DFT results

With r²SCAN+rVV10, we obtain for Sn₄GeTe₅ (R3̄m) a nearest-neighbour bond length d(Ge–Te) of 3.02 angstrom and a nearest-neighbour bond length d(Sn–Te) of 3.15 angstrom. With r²SCAN, we obtain for ScZrAl2 (Amm2) a smallest aluminum–aluminum separation d_min of 2.66 angstrom, a nearest-neighbour bond length d(Sc–Al) of 2.91 angstrom and a nearest-neighbour bond length d(Zr–Al) of 2.91 angstrom. With r²SCAN+rVV10, we obtain for RbCdSnBr6 (P-31c) a nearest-neighbour bond length d(Cd–Br) of 2.78 angstrom, a nearest-neighbour bond length d(Sn–Br) of 2.78 angstrom and a nearest-neighbour bond length d(Rb–Br) of 3.36 angstrom. With r²SCAN, we obtain for BaCePd₂As₂ (P3̄m1) a nearest-neighbour bond length d(Pd–As) of 2.53 angstrom, a nearest-neighbour bond length d(Ce–As) of 3.16 angstrom and a nearest-neighbour bond length d(Ba–Pd) of 3.45 angstrom. With r²SCAN, we obtain for CaLa₆Mg (C2/m) a smallest lanthanum–lanthanum separation d_min of 3.57 angstrom, a nearest-neighbour bond length d(La–Mg) of 3.62 angstrom and a nearest-neighbour bond length d(Ca–La) of 3.75 angstrom. Calculations on Hf₂TiPt₄Sb₄ (I4̄2m) with r²SCAN yield a nearest-neighbour bond length d(Ti–Pt) of 2.59 angstrom, a nearest-neighbour bond length d(Pt–Sb) of 2.69 angstrom and a nearest-neighbour bond length d(Hf–Pt) of 2.70 angstrom. Calculations on ZrPdAuGa (F4̄3m) with r²SCAN yield a nearest-neighbour bond length d(Pd–Ga) of 2.82 angstrom, a nearest-neighbour bond length d(Zr–Au) of 2.82 angstrom and a nearest-neighbour bond length d(Zr–Pd) of 2.82 angstrom. With r²SCAN+rVV10, we obtain for La₄GeBi₂Se (P2/m) a nearest-neighbour bond length d(La–Ge) of 3.09 angstrom, a nearest-neighbour bond length d(La–Se) of 3.15 angstrom and a nearest-neighbour bond length d(La–Bi) of 3.25 angstrom.